compound	space group	case	method	result
TiTaMn4	F-43m	-	SevenNet-0 (machine-learned potential)	longitudinal wave speed c_L in a polycrystal 5.056 km s⁻¹; v_t (polycrystal) 1.882 km s⁻¹; Θ_D (elastic) 270.4 K
ordered W₀.₇₅Mo₀.₂₅	Immm	neutral V_W, 2a site (0, 0, 0), W-rich conditions	r²SCAN	energy of formation with atoms fixed at their unrelaxed positions 3.51 eV; change in total magnetization 0.0 μB
ZnO	-	Mnᵢ	HSE	(3+/2+) thermodynamic transition level above the valence band edge 0.18 eV; (3+/2+) thermodynamic transition level below the conduction band edge 2.35 eV
KLiSiAs₂	C2/m	-	r²SCAN	effective mass of holes in the b direction 0.27 m₀; hole effective mass along a 1.1 m₀